DFT results

orthorhombic TaPtSi2 in Pmn2_1 was studied in PBEsol, where its unit cell volume equals 124.5 Å³ and its number of atoms in the cell equals 8. tetragonal Ni9Al3C in P4/mmm was studied in PET-OMat-S (machine-learned potential), where its unit cell volume equals 143.5 Å³ and its number of formula units Z equals 1. Within r²SCAN, hexagonal HfIrAs in P6_3mc is found to have a unit cell volume (6 atoms) of 105.1 Å³. Within r²SCAN, orthorhombic TmB13C in Ima2 is found to have a cell volume V (Z = 4) of 465.0 Å³. Within r2SCAN+rVV10, monoclinic Ra5SnSbI3 in Cm is found to have a unit cell volume of 984.6 Å³, a number of formula units Z of 2 and a volume per atom of 49.23 Å³. Within r2SCAN+rVV10, monoclinic Er(OH)Se in P2_1/m is found to have a conventional cell volume (8 atoms) of 127.6 Å³. Within rVV10, orthorhombic PbSnCl6 in Pmma is found to have a volume of the conventional unit cell of 464.5 Å³ and a number of atoms in the cell of 16. Within MACE-MPA-0 (machine-learned potential), tetragonal Nb2VAu2 in I4/mmm is found to have a volume of the conventional unit cell (Z = 2) of 171.4 Å³.